Simulation summary

formula  symmetry  system  method  remark  result
AgNiGaF<sub>6</sub>  P-31c, trigonal  -  r2SCAN+U  -  first moment of the normalized silver partial phonon density of states 83 cm^-1; first moment of the normalized nickel partial phonon density of states 232 cm^-1; first moment of the normalized gallium partial phonon density of states 253 cm^-1; first moment of the normalized fluorine partial phonon density of states 310 cm^-1
Pd<sub>5</sub>SnGe<sub>2</sub>  I4/mcm, tetragonal  -  GGA-PBEsol  -  bulk modulus B 164 GPa
Ruddlesden-Popper Ba2SnO4  I4/mmm  -  r²SCAN  -  V<sub>zz</sub> at the Ba nucleus -5.06 ×10²¹ V/m²; asymmetry parameter η of the Ba EFG tensor 0.00; Ba NQCC (absolute value) 28.9 MHz; highest Ba NQR frequency 14.4 MHz; V<sub>zz</sub> at the Sn nucleus -9.76 ×10²¹ V/m²; asymmetry parameter η of the Sn EFG tensor 0.00
CoPt<sub>2</sub>Cu  Pmmm, orthorhombic  -  r²SCAN  -  nearest-neighbour bond length d(Co–Pt) 2.64 Å; nearest-neighbour bond length d(Pt–Cu) 2.65 Å
Ti2Nb2N3  I4/mmm  on the lattice of Ti2Mo2N3  GGA-PBEsol  -  electron-phonon resistivity at 300 K 22.5 micro-ohm cm
CsYCdI6  P312  -  r2SCAN+rVV10  -  V<sub>zz</sub> at the Cd nucleus -0.67 ×10²¹ V/m²; asymmetry parameter η of the Cd EFG tensor 0.00; V<sub>zz</sub> at the I nucleus -19.4 ×10²¹ V/m²; asymmetry parameter η of the I EFG tensor 0.51; I NQCC (absolute value) 322 MHz; highest I NQR frequency 92.3 MHz
Sr<sub>4</sub>Pd<sub>3</sub>P  Pmm2, orthorhombic  -  r²SCAN  -  modulus of rigidity 21.8 GPa; E 55.5 GPa; Poisson's ratio ν 0.27; theoretical density 5.32 g cm⁻³; bulk modulus of elasticity 40.1 GPa; universal anisotropy 0.22
Hf<sub>2</sub>MnRh  P4/mmm, tetragonal  -  r²SCAN  -  wavenumber of the lowest-lying optical phonon at the Brillouin zone centre (negative if imaginary) 85.84 cm^-1
HfAg<sub>5</sub>  P4/mmm, tetragonal  -  HSE  -  density of states within about 0.2 eV of the Fermi energy 0.444 states/eV per atom
SiF<sub>4</sub>  I-43m, cubic  -  CCSD(T) on pairs of molecules (with Hartree-Fock, MP2 and D4 for the rest)  -  E<sub>latt</sub> from CCSD(T) 28.3 kJ/mol
Tl (0001) on top of Ta-terminated TaN (0001) (tungsten carbide structure)  -  -  r2SCAN+rVV10  -  interface separation energy 2.34 J/m^2; W<sub>ad</sub> (capped at 2γ_metal) 0.94 J/m^2; equilibrium contact angle 0 degrees; interfacial distance 2.55 Å
Ag4CdSi2S7  Cc  Ag vacancy, site 4a at 0.22 0.3 0.08, in the growth that favours it most  r2SCAN with HSE06 band edges  further charges may be stable  defect formation energy E^f for a mid-gap Fermi level -0.04 eV
CeCs2Cl6  P-3m1  negative charge carriers (e⁻)  HSE06 + SOC  The electrons are so heavy that they may hop rather than move in bands, which the calculation assumes  thermopower S with 1e+18 carriers/cm³ at 600 K -863 μV/K; thermopower S with 1e+19 carriers/cm³ at 600 K -664 μV/K; thermopower S with 1e+20 carriers/cm³ at 600 K -466 μV/K; thermopower S with 1e+21 carriers/cm³ at 600 K -264 μV/K
schafarzikite-type ZnSb<sub>2</sub>O<sub>4</sub>  -  substitutional Al impurity at the Zn site  HSE  -  (0/+1) charge transition level above the VBM 3.49 eV; donor ionization energy (0/+1) 0.14 eV
Zr2Pd3Ag  P4mm  -  r²SCAN  -  calculated band gap 0.00 eV
BaMg<sub>2</sub>CrN<sub>4</sub>  Pmn2<sub>1</sub>, orthorhombic  -  r²SCAN  -  ΔE<sub>hull</sub> 74 meV atom⁻¹; atomisation energy per atom 4.37 eV/atom; theoretical density 4.28 g cm⁻³